## Ti2Co4SnSi (R-3m), transition: Curie
PBE force theorem results
Curie–Weiss temperature from the magnetic force theorem: 502 K
magnon bandwidth from the magnetic force theorem: 614 meV
coefficient D of the long-wavelength magnon dispersion ħω ≈ Dq² from the force theorem: 318 meV Å²